DFT (PBEsol) gives YCo2As2 in #139 a unit cell volume (10 atoms) of 153.1 Å³.

r2SCAN+rVV10 gives rhombohedral CrCl3 in R-3 a cell volume V (hexagonal axes, Z = 6) of 530.2 Å³ and a volume per atom of 22.09 Å³.

DFT (PBEsol) predicts that GaB4N3Sb2 in #160 has a volume of the conventional unit cell (hexagonal axes) of 352.2 Å³ and a number of formula units Z of 3.

DFT (PBEsol) predicts that ordered Sn0.5Si0.5Ge4C in #8 has a volume of the conventional unit cell of 466.0 Å³, a number of atoms in the cell of 24 and a volume per atom of 19.42 Å³.

DFT (PBE) gives Sr2ZrSnO6 in P4/mbm a volume of the unit cell (Z = 2) of 279.7 Å³.

r2SCAN+U+rVV10 predicts that RbNiAsBr6 in #149 has a cell volume (Z = 1) of 296.4 Å³ and a volume per atom of 32.93 Å³.

r2SCAN meta-GGA gives Nd2MnO4 in #139 a unit cell volume (14 atoms) of 196.4 Å³.

DFT (PBEsol) gives ordered LaLuS2Te0.5Se0.5 in #5 a volume of the unit cell (20 atoms) of 594.4 Å³ and a volume per atom of 29.72 Å³.

r2SCAN meta-GGA gives Sc3Pd2Ag in P4/mmm a unit cell volume (6 atoms) of 111.2 Å³.

vdW-DF2 gives ZrW2MoC4 in #12 a unit cell volume of 189.0 Å³ and a number of formula units Z of 2.

DFT (PBEsol) gives Hg7SeTe6 in R3m a unit-cell volume (hexagonal axes) of 1414 Å³ and a number of formula units Z of 3.

PET-MAD-S 1.6 (machine-learned potential) predicts that AgPbSeF in #129 has a conventional cell volume (Z = 2) of 162.6 Å³ and a volume per atom of 20.33 Å³.

r2SCAN meta-GGA predicts that CaZnBi2 in #139 has a unit cell volume (Z = 4) of 444.0 Å³.

TM gives AuCu3-type uranium trialuminide (remark: not the ground state) a unit cell volume (Z = 1) of 75.83 Å³ and a volume per atom of 18.96 Å³.

r2SCAN meta-GGA predicts that W2IrB2 in #71 has a unit cell volume (10 atoms) of 113.0 Å³.

r2SCAN meta-GGA predicts that Ni7Sn in #187 has a unit-cell volume of 93.04 Å³ and a number of atoms in the cell of 8.

DFT-LDA predicts that cubic germanium monosulfide in #225 has a unit cell volume of 148.4 Å³ and a number of formula units Z of 4.

r2SCAN meta-GGA gives Y2Se3 (yttrium sesquiselenide) in #206 a conventional cell volume of 2327 Å³ and a number of atoms in the cell of 80.

DFT (PBEsol) gives Be3Cd2Zn2Se7 in #160 a volume of the conventional unit cell (hexagonal axes) of 900.2 Å³, a number of atoms in the cell of 42 and a volume per atom of 21.43 Å³.

r2SCANh+SOC predicts that CaMgZn2Bi2N6 in #1 has a unit-cell volume (Z = 1) of 177.8 Å³.

DFT (PBEsol) predicts that ordered In0.5Ga0.5Te in #140 has a unit cell volume (16 atoms) of 456.0 Å³.

SevenNet-l3i5 (machine-learned potential) gives Sc3GaO6 in #146 a conventional cell volume (hexagonal axes) of 344.1 Å³ and a number of formula units Z of 3.

SOGGA gives KLaS2 (potassium lanthanum sulfide) in #166 a unit-cell volume (hexagonal axes) of 335.1 Å³, a number of atoms in the cell of 12 and a volume per atom of 27.93 Å³.

r2SCAN meta-GGA gives Mn3GeC in #221 a volume of the unit cell of 63.90 Å³ and a number of formula units Z of 1.